First-principles data

r2SCAN with spin–orbit coupling predicts that hole carriers in Ga3AlN4 (gallium aluminum nitride) (space group P-43m, #215) has a maximum power factor divided by relaxation time at 300 K of 29 ×10¹⁰ W/(m K² s), a maximum power factor divided by relaxation time at 600 K of 73 ×10¹⁰ W/(m K² s) and a maximum power factor divided by relaxation time at 900 K of 110 ×10¹⁰ W/(m K² s).
DFT (r2SCAN) predicts that the Ni-Rh-Zn compound Ni2RhZn4 (space group I4/mmm, #139) has a L* of 83, an a* coordinate in CIELAB color space of -1, a CIE b* of 13 and a C* value in CIELAB color space of 13.
PET-OMat-S (machine-learned potential) gives Zr4PbGe (zirconium lead germanide) (space group Imma, #74) a lowest zone-center optical phonon frequency (negative if imaginary) of 48.23 cm-1.
DFT (r2SCAN) predicts that dibarium silicate (space group P21/m, #11) has a bulk modulus of 39 GPa.
DFT (r2SCAN) gives LaAu2O4 (space group C2/c) (at 600 K) a percentage ratio of third-order to harmonic forces under classical thermal sampling of 25, a four-phonon percentage of the total scattering rate of heat-carrying phonons of 9 and a percentage of lattice thermal conductivity from wave-like tunnelling of 11.
DFT (r2SCAN) gives SrMg6Si2 (strontium magnesium silicide) (space group P4/mmm, #123) an electronic DOS at the Fermi energy of 0.31 per eV per atom.
DFT (r2SCAN) predicts that VNi2P3 (vanadium nickel phosphide) (space group Pmc21, #26) has a volume per atom of 12.2 Å³/atom.
DFT (r2SCAN) predicts that the Y-Rh-Ga compound Y3Rh3Ga8 (space group Immm, #71) has a superconducting gap parameter Δ of 0.28 meV, a spread in the pairing gap Δ of 37 %, a London penetration depth λL of 79 nm, a ξ of 170 nm, a phonon-enhanced Sommerfeld coefficient of 28 mJ/(K² mol of formula units) and a D(EF) including both spins of 0.54 per eV per atom.
r2SCAN with spin–orbit coupling gives SnP4 (tin phosphide) (space group P21/c, #14) (remark: The undoped crystal's own electrons and holes change the coefficient by 10 μV/K or more up to 10²⁰ per cm³ at 300 K, up to 10²⁰ at 600 K and up to 10²¹ at 900 K, and the second set's often at heavier doping and lower temperature too. Those values, of which some even have their sign reversed, hang on the overlap, and on giving electrons and holes the same relaxation time. r2SCAN can close a real gap. HSE06 gives these bands no gap) a 300 K undoped thermopower along the axis of third-highest σ of -43 μV/K, a 600 K undoped thermopower along the axis of third-highest σ of -52 μV/K and a 900 K undoped thermopower along the axis of third-highest σ of -45 μV/K.
DFT (r2SCAN) gives CaCu6Sn6 (space group Immm) a (ρλ)_max (worst transport axis) of 25.6 ×10⁻¹⁶ Ω m².
r2SCAN+rVV10 gives Ni3AgN (nickel silver nitride) (space group Pm-3m, #221) ((001) biaxial strain, ε∥ = +3%, ε⊥ = 0) a total magnetic moment per atom of 0.27 μ_B/atom.
DFT (PBEsol) predicts that Cu2MgS2Se2Sn (space group C2, #5) (remark: doubtful: the gap is so narrow that the bands may be crossed or inverted) has a calculated Eg (direct) of 0.074 eV.
DFT (r2SCAN) gives BFN2Sr2(210) (space group Pnma, #62) (top layer N, then F, from the bulk band edges) a surface EA of 0.96 eV.
r2SCAN with HSE06 band edges predicts that an interstitial H atom in ILaO9V2 (space group Pbcm, #57) (at the chemical potentials of the host's decomposition phases) (remark: further charges may be stable) has an energy of defect formation with the Fermi level at the gap centre of 0.68 eV.
r2SCAN+rVV10 predicts that cubic CdSe(110) covered by InGaAs2(100) [zincblende (110)] has an ideal work of separation (W_sep) of 1.17 J m-2, a d_min (film–substrate) of 2.49 Å and an interface dipole potential of -0.0348 eV.
MACE-MPA-0 (machine-learned potential) gives C3Si5 (space group R3m, #160) a lowest zone-center optical phonon frequency (negative if imaginary) of 93.12 cm-1.
optB88-vdW predicts that HfTi2C3 (space group P-3m1) has a volume per atom of 13.2 Å³/atom.
r2SCAN with HSE06 band edges predicts that the interface between Ho and AlGaAs2(110) (remark: this method failed a lab check: a barrier's change between two contacts on one III–V crystal; this method failed a lab check: a barrier's change between two nitrides or other such compounds on Si or Ge; 4f levels left out) has an electron injection barrier of 0.547 eV and a hole injection barrier of 1.19 eV.
DFT (r2SCAN) predicts that a disordered solid solution of CoPdMnAl (space group Fm-3m, #225) has a volume per atom of 13.1 Å³/atom.
DFT (r2SCAN) predicts that the Rh-Pt-Ag compound Rh2Pt9Ag (space group P4/mmm, #123) has a largest spin magnetic moment in an atom-centered sphere of 0.82 Bohr magnetons.
DFT (r2SCAN) gives As3CaGeRh6 (space group P-6m2, #187) a mean imaginary dielectric constant ε₂ due to interband transitions at wavelengths of 800 to 2500 nm of 30.
DFT (r2SCAN) predicts that Rb4HfO4 (rubidium hafnium oxide) (space group P-1, #2) has an energy offset between the first and second valence bands of 0.00 eV.
DFT (r2SCAN) predicts that kesterite-type CZGeSe has a density of states effective mass for electrons of 0.069 mₑ, an effective density of states for electrons at T = 300 K of 4.6e+17 per cm³, an energy of the next conduction band above the lowest one of 1.53 eV, a hole effective mass mh* of 0.61 mₑ, a m*_DOS,h of 0.82 mₑ and a valence-band effective DOS at 300 K of 1.9e+19 per cm³.
DFT (r2SCAN) gives the La-Pd-Al compound LaPd2Al10 (space group Fmmm, #69) a La-site Vzz of -4.29 ×10²¹ V/m², an EFG asymmetry parameter η at the La site of 0.24, a La quadrupolar coupling constant CQ (absolute value) of 21.4 MHz, a La NQR frequency ν_NQR (highest line) of 4.55 MHz, a Pd-site Vzz of -7.17 ×10²¹ V/m² and an EFG asymmetry parameter η at the Pd site of 0.10.
r2SCAN+rVV10 gives the Ca-Sc-Bi compound Ca3Sc2Bi4 (space group C2/m, #12) a volume per atom of 30.6 Å³/atom.
r2SCAN with spin–orbit coupling gives hole carriers in cubic boron monophosphide a thermopower at 600 K for a doping level of 1e+18 cm⁻³ of 606 μV/K, a thermopower at 600 K for a doping level of 1e+19 cm⁻³ of 408 μV/K, a thermopower at 600 K for a doping level of 1e+20 cm⁻³ of 217 μV/K and a thermopower at 600 K for a doping level of 1e+21 cm⁻³ of 71 μV/K.
r2SCAN+rVV10 predicts that BaCaCdSb2 (barium calcium cadmium antimonide) (space group Cmc21, #36) (absolute temperature 300 K) has a grain-interior phonon thermal conductivity parallel to a at 100 nm grain size of 1.6 W m-1 K-1, a b-axis lattice thermal conductivity of a single 100 nm grain of 1.1 W m-1 K-1 and a grain-interior phonon thermal conductivity parallel to c at 100 nm grain size of 1.0 W m-1 K-1.
DFT (r2SCAN) predicts that the La-Ag-Zn compound LaAg2Zn3 (space group P6/mmm, #191) has a calculated band gap Eg of 0.00 eV.
DFT (r2SCAN) predicts that the Ti-Ir-Pt-Zn compound TiIrPtZn (space group F-43m, #216) has a spectral position of the reflectivity minimum of 480 nm and a R at the reflectance dip of 42 %.
DFT (PBEsol) gives NaYIn2Cl6 (sodium yttrium indium chloride) (space group R3, #146) a mass per unit volume of 3.227 g/cc, a mean nearest-neighbour distance of 2.728 Å, a lattice parameter along the a axis of 7.415 Å, a lattice constant c of 17.97 Å and an average Cl-site bond length (4 nearest neighbors) of 2.923 Å.
DFT (r2SCAN) predicts that the V-Ni-Ru compound VNi4Ru (space group Cmcm, #63) has a Re εr at 633 nm wavelength of -10 and an imaginary permittivity ε″ at 633 nm of 44.
DFT (r2SCAN) predicts that Ba3Sc2WO9 (space group P-3m1) has an average Bader charge of Ba of 1.59 e, an average Bader charge of Sc of 2.07 e, an average Bader charge of W of 3.11 e and an average Bader charge of O of -1.34 e.